Within PET-OMat-S (machine-learned potential), Re$_{3}$Mn$_{3}$Pt$_{2}$ (#38) is found to have a volume of the conventional unit cell (16 atoms) of 217.7 Å³ and a volume per atom of 13.61 Å³.
Within r2SCAN+rVV10, Ca$_{3}$PbS$_{4}$ (#214) is found to have a volume of the unit cell (Z = 8) of 1524 Å³.
Within r²SCAN, scheelite-type BaMoO4 (I41/a) is found to have a unit cell volume (24 atoms) of 402.7 Å³ and a volume per atom of 16.78 Å³.
Within rev-vdW-DF2, IrTeCl (#156) is found to have a volume of the conventional unit cell of 70.95 Å³, a number of formula units Z of 1 and a volume per atom of 23.65 Å³.
BaSrZrTaO$_{6}$ (#129) was studied in r²SCAN, where its unit-cell volume equals 279.4 Å³ and its number of atoms in the cell equals 20.
Cs3KCl2I2 (I4/mmm) was studied in PET-OMAD-S (machine-learned potential), where its unit cell volume equals 751.0 Å³ and its number of formula units Z equals 2.
Ca$_{3}$Pd$_{3}$Al$_{8}$ (#12) was studied in r²SCAN, where its cell volume (Z = 2) equals 525.8 Å³ and its volume per atom equals 18.78 Å³.
Within HSE06, AuCa2N (No. 166) is found to have a unit cell volume (hexagonal axes) of 246.1 Å³ and a number of formula units Z of 3.
Within PET-OMat-S (machine-learned potential), cubic BaSnO$_{3}$ is found to have a unit cell volume (Z = 1) of 73.51 Å³ and a volume per atom of 14.70 Å³.
Within r2SCAN+D3(BJ), AlSe (#160) is found to have a unit cell volume (hexagonal axes) of 298.2 Å³, a number of atoms in the cell of 12 and a volume per atom of 24.85 Å³.
Within PBEsol, KScSe$_{2}$ (#160) is found to have a volume of the conventional unit cell (hexagonal axes) of 304.9 Å³, a number of formula units Z of 3 and a volume per atom of 25.41 Å³.
Nb$_{6}$C (#162) was studied in HSEsol, where its unit cell volume (7 atoms) equals 114.6 Å³.
BaRh2Ge2 (I4/mmm) was studied in BEEF-vdW, where its volume of the unit cell equals 218.4 Å³ and its number of atoms in the cell equals 10.
CuPdBr$_{4}$ (#12) was studied in r2SCAN+U+rVV10, where its unit cell volume (12 atoms) equals 317.2 Å³.
PtCo2NiSi4 (Pm) was studied in r²SCAN, where its cell volume equals 99.97 Å³, its number of formula units Z equals 1 and its volume per atom equals 12.50 Å³.
Within HISS+SOC, K$_{3}$Sc$_{2}$AlSb$_{3}$H$_{3}$ (#146) is found to have a conventional cell volume (hexagonal axes) of 1025 Å³ and a number of atoms in the cell of 36.
ZrS$_{2}$ (#62) was studied in r2SCAN+rVV10, where its unit cell volume (Z = 24) equals 1646 Å³.
IrNi2Si6 (I4/mmm) was studied in r2SCAN+rVV10, where its unit cell volume (Z = 2) equals 245.7 Å³.
Within HISS, AuCu$_{2}$Zn (#123) is found to have a unit cell volume (4 atoms) of 55.59 Å³.
Within PBEsol, MgMn6Ge6 (P6/mmm) is found to have a volume of the unit cell (13 atoms) of 177.0 Å³.
PbMg$_{4}$Te$_{3}$Se$_{2}$ (#12) was studied in PBEsol, where its cell volume (Z = 2) equals 501.1 Å³ and its volume per atom equals 25.05 Å³.
InAlP$_{2}$ (#156) was studied in PET-OMat-S (machine-learned potential), where its unit cell volume equals 94.00 Å³, its number of formula units Z equals 1 and its volume per atom equals 23.50 Å³.
Within r2SCAN+D4, β-Si3N4 (P63/m) is found to have a volume of the conventional unit cell (Z = 2) of 144.7 Å³ and a volume per atom of 10.33 Å³.
CsVN2 (Fd-3m) was studied in LAK, where its conventional cell volume (32 atoms) equals 596.2 Å³.